formula	symmetry	theory	result
Hf3ZrSe8	Pmmm	r2SCAN	volume of the conventional unit cell (12 atoms) 279.3 Å³
CdRb2I3Cl	Immm	PBEsol	cell volume 557.0 Å³; number of atoms in the cell 14
Rb3AmV2O8	P-3m1	r2SCAN	volume of the conventional unit cell 253.3 Å³; number of formula units Z 1
Al7Ru	P2/m	HSE06	unit-cell volume 122.7 Å³; number of formula units Z 1
HgCd2S3	P3m1	LDA	unit cell volume (Z = 1) 144.4 Å³
Ti2Nd2O7	I-42d	r2SCAN	unit cell volume (44 atoms) 551.8 Å³
Ag5PO4	P-1	r2SCAN+rVV10	unit cell volume 846.6 Å³; number of formula units Z 6; volume per atom 14.11 Å³
Ni2TaAl	Fm-3m	PBE0	unit cell volume 208.8 Å³; number of formula units Z 4
CaY2HfSe6	C2/m	r2SCAN	unit cell volume 552.4 Å³; number of atoms in the cell 20
MgNa2KH5	Immm	PBEsol	unit cell volume 248.5 Å³; number of atoms in the cell 18
Sn4Cs4Br5Cl7	Pm	r2SCAN	volume of the unit cell 694.6 Å³; number of formula units Z 1
fluorite-type SnO2	Fm-3m	PBEsol	unit cell volume (Z = 4) 131.4 Å³
La2NaSe3	P-3m1	r2SCAN	unit-cell volume (Z = 1) 170.2 Å³; volume per atom 28.37 Å³
LaHI2	P6_3/mmc	r2SCAN+rVV10	cell volume V (8 atoms) 240.2 Å³
Bi4Sr10O3	I4/mmm	r2SCAN+rVV10	unit cell volume (34 atoms) 984.6 Å³
Rh3WTi2	P4/mmm	r2SCAN	volume of the conventional unit cell (Z = 1) 87.80 Å³
cubic InAs	F-43m	optB86b-vdW	cell volume (Z = 4) 230.4 Å³
Mg6Se4TeS	Cm	PBEsol	unit cell volume 637.7 Å³; number of formula units Z 2; volume per atom 26.57 Å³
PdPtF5	C2/c	r2SCAN	volume of the conventional unit cell (Z = 4) 444.4 Å³; volume per atom 15.87 Å³
LiNbO3-type TaLiO3	-	optPBE-vdW	unit cell volume (hexagonal axes, 30 atoms) 324.6 Å³
PdHf2Sb3	P-4m2	r2SCAN	unit cell volume (6 atoms) 132.7 Å³
RuPS	P2_1/c	r2SCAN+rVV10	unit cell volume (12 atoms) 179.0 Å³
YNaS2	P-3m1	LDA	unit cell volume (4 atoms) 86.89 Å³; volume per atom 21.72 Å³
ordered Sr0.5Ba0.5TiN2	P4mm	PET-OMat-S (machine-learned potential)	unit cell volume (8 atoms) 124.8 Å³